First-principles data

Formula  Symmetry  Case  Theory  Remark  Result
orthorhombic InGa₅AlP₇  Imm2  -  DFT-HSE06  -  calculated largest gap near EF 2.103 eV; calculated ε(lowest unoccupied) − ε(highest occupied) 2.103 eV
Ni2AuSn4  R-3m  at 16 GPa  PET-OMat-S (machine-learned potential)  -  average volume per atom 18 Å³ per atom
cubic CdTe (110)/cubic BaSe (100), fit 2  -  -  r²SCAN+rVV10 with HSE06 band edges  -  band offset VBM(CdTe) − VBM(BaSe) 0.268 eV; band offset CBM(CdTe) − CBM(BaSe) -1.11 eV
tetragonal CdIn₂Po₄  I-4  -  r²SCAN+rVV10 shifted to the HSE06 gap  -  n∞ 3.45; ε∞ 11.9; 589 nm refractive index 4.60; zero-frequency electronic birefringence Δn(0) 0.114; birefringence Δn at 589 nm 0.072; direct absorption onset at α = 1 μm⁻¹ 0.64 eV
rhombohedral FrUF₆  R-3  -  DFT-HSE06  -  magnitude of the largest U magnetic moment within atomic spheres 0.86 μB
Hf2Zr2CN3  Pmm2  -  DFT-r2SCAN  -  mean density of states in a window of roughly ±0.2 eV centred on EF 0.296 states/eV per atom
trigonal Li₆Zn₂In₄Ga₈Se₁₂S₅  P3m1  -  r²SCAN+rVV10  -  mass density 4.51 g/cm³; signed distance to the hull of all other phases (positive above) 40 meV/atom; crystal binding energy relative to isolated atoms 3.45 eV per atom
CuIn3P2Te2  P-4m2  F on Te's site, in the growth that favours it most  r²SCAN+rVV10 with HSE06 band edges  -  ΔHf (EF = E_VBM + Eg/2) 1.36 eV
HfTi2N4  Cmcm  -  HSE06 + SOC  -  undoped conductivity σ along lattice vector c divided by scattering time τ at 300 K 11 ×10¹⁸ per Ω m s; undoped conductivity σ along lattice vector c divided by scattering time τ at 600 K 14 ×10¹⁸ per Ω m s; undoped conductivity σ along lattice vector c divided by scattering time τ at 900 K 17 ×10¹⁸ per Ω m s
BaGd2O3  C2/m  -  DFT-PBEsol  -  polycrystalline transverse sound velocity 2.899 km/s; Debye temperature derived from elastic moduli 381.1 K
Nb3Au2  I4/mmm  +1.5% uniaxial strain along [001]  vdW-DF2  -  mean density of states in a window of roughly ±0.2 eV centred on EF 0.735 states/eV per atom
InAlRuO6  P-31c  -  DFT-r2SCAN  -  ⟨ωph⟩ 397 cm⁻¹; Debye temperature from the mean lattice vibrational frequency 762 K; max. phononic bandgap width 36 cm⁻¹; zero-point energy 73.8 meV/atom; specific heat cv at 298 K 0.481 J g⁻¹ K⁻¹
monoclinic Li₄FeRuO₆  C2  -  r²SCAN+U  -  main component Vzz of the EFG tensor at Fe 1.18 ×10²¹ V/m²; asymmetry parameter of the electric field gradient at Fe 0.30; main component Vzz of the EFG tensor at Ru -0.93 ×10²¹ V/m²; asymmetry parameter of the electric field gradient at Ru 0.24; unsigned quadrupole coupling constant (QCC) of Ru 10.4 MHz; highest ν_NQR(Ru) 3.08 MHz
monoclinic MnFe₂InC  C2/m  -  r²SCAN + SOC  -  Fe orbital moment for magnetization along the b axis 0.047 μB
a-Al₀.₅₇Si₀.₂₅Mg₀.₁₈O₁.₅₃₅  -  -  r²SCAN+rVV10  a learned potential made the glass; this method failed its lab check; its conductivities tend to be low  κAF at 100 K 0.533 W/(m·K); κAF at 150 K 0.819 W/(m·K); κAF at 200 K 1.03 W/(m·K); κAF at 250 K 1.18 W/(m·K); κAF at 400 K 1.43 W/(m·K); κAF at 500 K 1.51 W/(m·K)
tetragonal LiLaOSe  P4/nmm  -  DFT-r2SCAN  -  ΔE_hull 0.0 meV/atom; crystal binding energy relative to isolated atoms 5.41 eV per atom; mass density 5.26 g/cm³
Pd6AuIn2  C2/m  -  DFT-r2SCAN  -  DOS(EF) (with SOC) 0.40 per eV per atom
Pb4La2O7  P-1  -  r²SCAN+rVV10  -  elastic stiffness C45 -3.9 GPa; elastic stiffness C46 0.2 GPa; elastic stiffness C56 -2.0 GPa
orthorhombic OsBr₂F₂  Cmmm  -  r²SCAN+rVV10  -  highest spin moment in any atom-centred sphere 0.91 μB
tetragonal BaInGa  P4/nmm  -  DFT-r2SCAN  -  Drude plasma frequency 2.66 eV; Fermi-surface rms average of vF 7.08 ×10⁵ m/s; resistivity–mean free path product (ρλ) 52.8 ×10⁻¹⁶ Ω m²; lowest plasma frequency ωp 0.95 eV; maximum plasma energy ħω_p 3.19 eV; ρ0λ along the best axis 37.7 ×10⁻¹⁶ Ω m²
orthorhombic Ni₂Ir₃Zn₃  Amm2  -  DFT-r2SCAN  -  bulk modulus B0 214 GPa
monoclinic AgAu₇In₂Sb₂  C2/m  -  DFT-r2SCAN  -  density of states at the Fermi level 0.34 per eV per atom
CaMg14MnO16  Pmmm  -  DFT-r2SCAN  -  average spin moment ms per Mn site including the moments it induces 4.95 μB
Al5Bi2As2Sb  R3m  -  DFT-r2SCAN  -  calculated minimum direct band gap 0.355 eV